Calculated properties

With DFT (r2SCAN), we obtain for orthorhombic CdBeO$_2$ [Pmc2$_1$, #26] a unit cell volume of 84.60 Å³ and a number of atoms in the cell of 8.
Calculations on monoclinic Ga$_2$YN$_3$ [P2$_1$/m, #11] with PET-OMat-S (machine-learned potential) yield a unit cell volume (Z = 2) of 160.5 Å³ and a volume per atom of 13.38 Å³.
Calculations on cubic BiHgMgLi [F$\bar{4}$3m, #216] with DFT (r2SCAN) yield a unit cell volume (16 atoms) of 365.9 Å³.
With r2SCAN+D3(BJ), we obtain for trigonal W$_3$MoSe$_7$Te [P3m1, #156] a unit cell volume of 252.9 Å³, a number of formula units Z of 1 and a volume per atom of 21.07 Å³.
Calculations on tetragonal Pt$_3$Co$_4$ [I4/mmm, #139] with DFT (r2SCAN) yield a unit cell volume of 180.3 Å³ and a number of formula units Z of 2.
Calculations on cubic RuSr$_2$H$_6$ [Fm$\bar{3}$m, #225] with PET-MAD-S 1.6+D3(BJ) (machine-learned potential) yield a unit cell volume (Z = 4) of 427.7 Å³.
Calculations on monoclinic SnPb$_2$Cs$_4$GeI$_{12}$ [Pm, #6] with DFT (LDA) yield a unit cell volume (20 atoms) of 800.2 Å³.
Calculations on monoclinic Se (elemental selenium) [C2, #5] with revPBE+D3(BJ) yield a unit cell volume of 139.5 Å³ and a number of atoms in the cell of 6.
With GFN1-xTB (tight binding), we obtain for monoclinic Ni$_3$PtSi$_4$ [Pm, #6] (remark: doubtful: it relaxed to a cell whose proportions differ from the given one's by over 8%) a unit cell volume (8 atoms) of 116.3 Å³.
With DFT (r2SCAN), we obtain for La3Au4Sn4 [Immm] a unit cell volume (Z = 2) of 551.1 Å³.
Calculations on tetragonal Al$_4$NiCoRu$_2$ [I4/mmm, #139] with DFT (PBEsol) yield a unit cell volume (Z = 2) of 198.6 Å³.
With PBE+U, we obtain for MgZn3Cr8O16 [Cm] a unit cell volume (56 atoms) of 608.2 Å³.
Calculations on monoclinic Ge$_4$SSe$_2$Te [Pm, #6] with rev-vdW-DF2 yield a unit cell volume of 193.2 Å³ and a number of atoms in the cell of 8.
Calculations on monoclinic GaCu$_2$Mg [C2/m, #12] with DFT (r2SCAN) yield a unit cell volume (8 atoms) of 111.5 Å³.
With hybrid DFT (HSE06), we obtain for rhombohedral TlKO$_2$ [R$\bar{3}$m, #166] a unit cell volume (hexagonal axes) of 187.3 Å³, a number of atoms in the cell of 12 and a volume per atom of 15.61 Å³.
Calculations on cubic Mn$_2$MgS$_4$ [Fd$\bar{3}$m, #227] with DFT (LDA) yield a unit cell volume (56 atoms) of 929.1 Å³.